DFT results

crystal & symmetry & system & functional & remark & result \\
\hline
diamond-cubic elemental silicon & #227 & interstitial zinc ($\mathrm{Zn_{i}}$) diffusion, q=0 & hybrid DFT (HSE06) & - & migration barrier (in all three dimensions) 1.01 eV \\
zinc-blende ZnSe & - & interstitial silicon ($\mathrm{Si_{i}}$) diffusion, q=0 & RPA+ on r²SCAN's orbitals & r2SCAN's gap at that k-point is only 0.35 eV in one structure, and the RPA is unsure at small gaps; this method missed its lab check & migration barrier (in all three dimensions) 0.64 eV \\
diamond-cubic carbon & #227 & interstitial manganese ($\mathrm{Mn_{i}}$) diffusion, q=0, unpaired electrons: 1 & hybrid DFT (HSE06) & If the spin changes on the way, to 3 unpaired electrons, the barrier in r2SCAN could be as low as 1.38 eV; If the spin changes on the way, to 3 unpaired electrons, the barrier in HSE06 could be as low as 0.82 eV & migration barrier (in all three dimensions) 1.36 eV \\
BN & P63/mmc & Ti migration by the interstitial mechanism, hexagonal, charge +2, unpaired electrons: 2 & hybrid DFT (HSE06) & - & migration barrier (within the (0 0 1) plane) 0.95 eV \\
GeO2 & P3121 & W migration by the interstitial mechanism, α-quartz, charge +2 & DFT (r2SCAN) & r2SCAN's barrier changed by +0.51 eV from the smaller supercell to the larger, so it may not be converged in the cell's size; In r2SCAN a form with the displaced host atom further from the guest, or the host further rearranged, lies up to 0.1 eV below the lowest compact form & migration barrier (along [0 0 1]) 1.77 eV; upper bound on the migration barrier (in all three dimensions) 2.35 eV \\